Q: What does SevenNet-0 (machine-learned potential) give for YAl4N5 in R-3m?
A: The volume of the unit cell (hexagonal axes) is 292.6 Å³ and the number of atoms in the cell is 30.

Q: What does PBE give for LiTi$_{2}$S$_{4}$ in Fd$\bar{3}$m?
A: The volume of the unit cell (Z = 8) is 1051 Å³ and the volume per atom is 18.76 Å³.

Task: estimate the LDA result for InGaAlBSb$_{4}$ in Pm.
Answer: volume of the unit cell (Z = 1) 212.5 Å³

Task: estimate the r²SCAN result for Ta2CoAl3 in R-3m.
Answer: volume of the unit cell (hexagonal axes, Z = 3) 261.5 Å³

Q: What does PBEsol give for Rb5Sr2Bi3 in I4/mmm?
A: The volume of the unit cell is 923.3 Å³ and the number of formula units Z is 2.

Q: What does r²SCAN give for CaPt6Ga4 in P-6m2?
A: The volume of the unit cell (Z = 1) is 180.5 Å³.

Q: What does r²SCAN give for Li$_{2}$GeO$_{3}$ in P$\bar{1}$?
A: The volume of the unit cell is 262.1 Å³, the number of atoms in the cell is 24 and the volume per atom is 10.92 Å³.

Q: What does HSE06 give for Cd3IrAu2 in P4/mmm?
A: The volume of the unit cell (6 atoms) is 108.2 Å³ and the volume per atom is 18.04 Å³.